Simulation summary

When erbium chloride [C2/m] is calculated with revTPSS (remark: it relaxed far from the starting structure), the volume of the conventional unit cell (16 atoms) is 605.3 Å³.
When TaPt3 [Pm-3m] is calculated with HSE12, the volume of the conventional unit cell is 61.95 Å³ and the number of atoms in the cell is 4.
When HfTi3 [P4/mmm] is calculated with DFT (PBE), the volume of the conventional unit cell is 74.75 Å³, the number of formula units Z is 1 and the volume per atom is 18.69 Å³.
We ran r2SCAN meta-GGA on AlV4Se8 [F-43m] and found that its volume of the conventional unit cell is 1062 Å³, its number of formula units Z is 4 and its volume per atom is 20.43 Å³.